Simulation summary

With MACE-MPA-0 (machine-learned potential), we obtain for Ta3NbC5 (Cm) a volume of the conventional unit cell of 221.3 Å³, a number of formula units Z of 2 and a volume per atom of 12.29 Å³.
Calculations on tetragonal Ra2ZrO4 (I4/mmm, no. 139) with r2SCAN+rVV10 yield a unit-cell volume of 247.4 Å³ and a number of atoms in the cell of 14.
Calculations on rhombohedral Ag3Al (R-3m, no. 166) with GGA-PBEsol yield a unit-cell volume (hexagonal axes) of 393.1 Å³ and a number of atoms in the cell of 24.
Calculations on Sr6In2O (Fm-3m) with vdW-DF yield a unit-cell volume (Z = 4) of 1251 Å³.
With WC, we obtain for tetragonal ordered AlP0.5Sb0.5 (P4/mmm, no. 123) a unit-cell volume (4 atoms) of 79.21 Å³ and a volume per atom of 19.80 Å³.
Calculations on W3Ru (Fm-3m) with OFR2 yield a conventional cell volume (Z = 4) of 244.4 Å³.
With r2SCAN meta-GGA, we obtain for PbMg3Ti4O12 (R-3) a unit cell volume (hexagonal axes) of 2842 Å³, a number of formula units Z of 12 and a volume per atom of 11.84 Å³.
With GGA-PBEsol, we obtain for CuCoBr2I2 (P1) a unit-cell volume (6 atoms) of 179.1 Å³ and a volume per atom of 29.84 Å³.
Calculations on tetragonal ZrRuIr2 (P4/mmm, no. 123) with vdW-DF3-opt2 yield a volume of the unit cell (Z = 1) of 61.56 Å³.
Calculations on monoclinic ZnCdSb2Te4Cl2 (C2/m, no. 12) with r2SCAN meta-GGA yield a conventional cell volume of 613.3 Å³ and a number of formula units Z of 2.
Calculations on B19′ NiTi with r2SCAN meta-GGA yield a cell volume V (4 atoms) of 54.08 Å³.
With DFT-LDA, we obtain for trigonal Ag2CuAl9 (P-3m1, no. 164) a unit cell volume of 186.4 Å³ and a number of formula units Z of 1.
With PET-MAD-S 1.6 (machine-learned potential), we obtain for hexagonal ordered Ba0.75Sr0.25GaSi (P-6m2, no. 187) a unit cell volume (12 atoms) of 308.8 Å³ and a volume per atom of 25.74 Å³.
Calculations on tetragonal Cs3In4Sb4 (I4/mmm, no. 139) with r2SCAN+rVV10 yield a cell volume of 841.3 Å³ and a number of formula units Z of 2.
Calculations on trigonal RuAgPt2 (P3m1, no. 156) with vdW-DF2 yield a volume of the unit cell of 69.48 Å³, a number of formula units Z of 1 and a volume per atom of 17.37 Å³.
With HSE06 hybrid DFT, we obtain for orthorhombic Cs6MgGe6Si2 (Fmm2, no. 42) a unit-cell volume (Z = 12) of 6822 Å³.
With r2SCAN meta-GGA, we obtain for LaPd3Pt2 (P6/mmm) a cell volume (Z = 1) of 111.4 Å³.
Calculations on rhombohedral Mn2Pd4AlSn (R-3m, no. 166) with r2SCAN meta-GGA yield a unit-cell volume (hexagonal axes) of 370.6 Å³ and a number of atoms in the cell of 24.
With r2SCAN meta-GGA, we obtain for Pb2NbZrO6 (Fm-3m) a cell volume (40 atoms) of 555.3 Å³.
With PET-OMAD-S (machine-learned potential), we obtain for trigonal Ge2SnS2Te (P3m1, no. 156) a volume of the conventional unit cell of 138.2 Å³, a number of formula units Z of 1 and a volume per atom of 23.03 Å³.
With r2SCAN meta-GGA, we obtain for FeAl6Sn2 (P-62m) a volume of the conventional unit cell (9 atoms) of 165.0 Å³ and a volume per atom of 18.33 Å³.
With WC, we obtain for monoclinic Y4SnAsS2 (P2/m, no. 10) a volume of the unit cell (Z = 1) of 188.0 Å³.
Calculations on tetragonal BaAgSn3 (I4mm, no. 107) with GGA-PBEsol yield a unit cell volume of 280.0 Å³, a number of atoms in the cell of 10 and a volume per atom of 28.00 Å³.
With HSE06 hybrid DFT, we obtain for tetragonal TiMoHfO9 (P4mm, no. 99) (remark: doubtful: it relaxed to a cell whose proportions differ from the given one's by over 8%) a unit cell volume (12 atoms) of 191.7 Å³ and a volume per atom of 15.97 Å³.
With GGA-PBEsol, we obtain for Li3ErBi2 (P-3m1) a cell volume V (6 atoms) of 133.0 Å³.
With r2SCAN meta-GGA, we obtain for monoclinic RbBr2 (C2/m, no. 12) a unit cell volume (Z = 4) of 495.3 Å³ and a volume per atom of 41.28 Å³.
With SevenNet-0 (machine-learned potential), we obtain for tetragonal Co2Cu (I4/mmm, no. 139) a unit-cell volume of 79.79 Å³ and a number of atoms in the cell of 6.
Calculations on cubic Mo2IrNiSi2 (F-43m, no. 216) with PET-OMat-S (machine-learned potential) yield a unit-cell volume of 1502 Å³ and a number of formula units Z of 16.
Calculations on rhombohedral Ta5Mo2 (R-3m, no. 166) with GAM yield a volume of the conventional unit cell (hexagonal axes, Z = 3) of 367.0 Å³ and a volume per atom of 17.48 Å³.
With rev-vdW-DF2, we obtain for hexagonal PbS2 (P63mc, no. 186) a volume of the conventional unit cell (Z = 2) of 142.0 Å³.
With r2SCAN meta-GGA, we obtain for hexagonal V2Be3As (P63/mmc, no. 194) a cell volume V of 125.3 Å³ and a number of atoms in the cell of 12.
With r2SCAN meta-GGA, we obtain for monoclinic ordered Sc0.5Al0.5N (Cm, no. 8) a volume of the unit cell (24 atoms) of 290.7 Å³ and a volume per atom of 12.11 Å³.